{"compound": "LiNbTe₂", "space_group": "P6₃/mmc, no. 194", "method": "PBEsol", "ΔHf [eV atom⁻¹]": -0.70}
{"compound": "In₂IrO₆", "space_group": "Pnnm, no. 58", "method": "r²SCAN", "ΔHf [eV atom⁻¹]": -1.26}
{"compound": "Th2Hg", "space_group": "I4/mcm", "method": "r²SCAN", "ΔHf [eV atom⁻¹]": -0.20}
{"compound": "RbNdS₂", "space_group": "R-3m, no. 166", "method": "r2SCAN+rVV10", "ΔHf [eV atom⁻¹]": -2.14}
{"compound": "Cd₆SnS₃Se₄", "space_group": "Cm, no. 8", "method": "LDA", "remark": "doubtful: it includes the strain energy of another functional's geometry", "ΔHf [eV atom⁻¹]": -0.58}
{"compound": "antifluorite Mg₂Pb", "method": "PBE0", "ΔHf [eV atom⁻¹]": -0.17, "measured": "formation enthalpy = -12.6 kcal/mol"}
{"compound": "Pr₂CuGa₃", "space_group": "P6/mmm, no. 191", "method": "r²SCAN", "ΔHf [eV atom⁻¹]": -0.64}
{"compound": "Zr2NiPAs", "space_group": "P63/mmc", "system": "random alloy", "method": "r²SCAN", "ΔHf [eV atom⁻¹]": -1.28}
{"compound": "Hf₃SeS₂", "space_group": "Cmcm, no. 63", "method": "LAK", "remark": "doubtful: it includes the strain energy of another functional's geometry", "ΔHf [eV atom⁻¹]": -1.25}
{"compound": "AcCuOTe", "space_group": "P4/nmm, no. 129", "method": "r2SCAN+D3(BJ)-ATM", "ΔHf [eV atom⁻¹]": -2.09}
{"compound": "K2CuAsCl6", "space_group": "C2", "method": "r2SCAN+rVV10", "ΔHf [eV atom⁻¹]": -1.40}
{"compound": "BaScMg", "space_group": "Imma, no. 74", "method": "r²SCAN", "ΔHf [eV atom⁻¹]": 0.15}
{"compound": "ZnSnAsP", "space_group": "I2₁2₁2₁, no. 24", "method": "HSE06", "ΔHf [eV atom⁻¹]": -0.25}
{"compound": "HfPtS₃Te", "space_group": "P3m1, no. 156", "method": "LDA", "remark": "doubtful: it includes the strain energy of another functional's geometry", "ΔHf [eV atom⁻¹]": -1.01}
{"compound": "Rb2PdF3Br", "space_group": "Amm2", "method": "r2SCAN+SOC", "ΔHf [eV atom⁻¹]": -2.15}
{"compound": "alpha-TiPt", "method": "PBEsol", "ΔHf [eV atom⁻¹]": -0.95}